Calculated properties

| Compound | Symmetry | Theory | Result |
|---|---|---|---|
| La2IrBr | R-3m | r2SCAN+rVV10 | La–Ir nearest-neighbor distance 2.86 angstrom; La–Br nearest-neighbor distance 3.37 angstrom |
| MgZn$_{12}$Ga$_{6}$ | R$\bar{3}$ | r2SCAN meta-GGA | Zn–Ga nearest-neighbor distance 2.73 angstrom; NN Zn–Zn separation 2.75 angstrom; Mg–Zn nearest-neighbor distance 2.79 angstrom |